Simulation summary

r2SCAN gives VLu6Sb2 (Cmcm) a volume of the conventional unit cell of 919.1 Å³, a number of atoms in the cell of 36 and a volume per atom of 25.53 Å³. r2SCAN gives Ru5Ta2ScB2 (Cmmm) a volume of the unit cell (Z = 4) of 536.8 Å³. PBEsol+D3(BJ) gives GaNaSTe (Cc) a volume of the unit cell of 410.7 Å³ and a number of formula units Z of 4. PBEsol predicts that RuLaAsO (P4/nmm) has a cell volume (8 atoms) of 141.0 Å³ and a volume per atom of 17.63 Å³. optB86b-vdW predicts that tetragonal LaOCl (P4/nmm) has a unit cell volume of 115.7 Å³ and a number of formula units Z of 2. PBEsol predicts that GeSb2Se4 (I-4m2) has a cell volume of 355.4 Å³ and a number of atoms in the cell of 14. r2SCAN predicts that In2MgLi5 (P42/mcm) has a cell volume of 302.1 Å³ and a number of atoms in the cell of 16. r2SCAN+SOC gives TiRe (Pm-3m) a unit cell volume of 29.95 Å³ and a number of formula units Z of 1. SevenNet-l3i5 (machine-learned potential) gives Ni8Co4Fe (C2/m) a unit cell volume of 280.8 Å³ and a number of formula units Z of 2. PBEsol gives AuRb2Br (Fm-3m) a unit cell volume (Z = 4) of 539.9 Å³. r2SCAN gives Zr2YN3 (P-3m1) a unit-cell volume of 76.68 Å³ and a number of formula units Z of 1. PET-OMat-S (machine-learned potential) gives NiIrY2 (P21/m) a cell volume V (Z = 2) of 168.0 Å³. r2SCAN+rVV10 gives SnCsBr3 (P21/c) a conventional cell volume (20 atoms) of 758.4 Å³ and a volume per atom of 37.92 Å³. HSE06 gives Ti3NbV2Bi2 (I4mm) a cell volume V (Z = 2) of 282.5 Å³. LDA predicts that Nb2S5 (I4/mmm) has a volume of the unit cell of 463.8 Å³, a number of atoms in the cell of 14 and a volume per atom of 33.13 Å³. SevenNet-0 (machine-learned potential) predicts that Ge3P4 (Fd-3m) has a volume of the conventional unit cell (56 atoms) of 1091 Å³. PBEsol gives Ba3ZrTi2O9 (P4/mmm) a volume of the unit cell of 198.8 Å³ and a number of atoms in the cell of 15. MACE-MPA-0 (machine-learned potential) predicts that CoFe7Mn2 (P1) has a volume of the unit cell of 115.8 Å³ and a number of atoms in the cell of 10. HSE06 gives AlCo3Zr2 (R-3m) a unit cell volume (hexagonal axes, Z = 3) of 253.8 Å³. r2SCAN predicts that LuPd2Ag (P4/mmm) has a cell volume of 68.96 Å³ and a number of atoms in the cell of 4. rev-vdW-DF2 predicts that Zr5Te2 (I4/mmm) has a unit cell volume of 340.5 Å³ and a number of atoms in the cell of 14. r2SCAN predicts that Al4IrPrSi2 (P4/mmm) has a unit cell volume (Z = 1) of 144.6 Å³. r2SCAN predicts that Al3Ga4Mg (P4/mmm) has a cell volume (Z = 1) of 136.5 Å³. r2SCAN gives SnGaSrH (P3m1) a unit cell volume of 88.44 Å³ and a number of formula units Z of 1. PET-OMat-S (machine-learned potential) predicts that MgY2Ag (P4/mmm) has a volume of the conventional unit cell (Z = 1) of 102.4 Å³. r2SCAN predicts that In4AgCu (P4/mmm) has a cell volume V of 134.2 Å³, a number of atoms in the cell of 6 and a volume per atom of 22.36 Å³. PBE+D3(BJ) gives Sb2Sr2CaZn2O8 (I4/mmm) a unit cell volume of 429.3 Å³ and a number of formula units Z of 2. PET-OMAD-S (machine-learned potential) predicts that Hf3N2O3 (Cmcm) has a volume of the conventional unit cell (32 atoms) of 438.9 Å³. r2SCAN+rVV10 predicts that SnCa3Te4 (Cmcm) has a unit cell volume (Z = 4) of 1026 Å³. r2SCAN predicts that LaY3Sc4O12 (Pm) has a unit cell volume (Z = 1) of 250.6 Å³. r2SCAN+rVV10 predicts that ScAl4Bi4 (Pm) has a volume of the conventional unit cell of 1804 Å³ and a number of atoms in the cell of 72. PBEsol gives Ti5N4H (I4/m) a unit cell volume of 184.6 Å³, a number of formula units Z of 2 and a volume per atom of 9.230 Å³.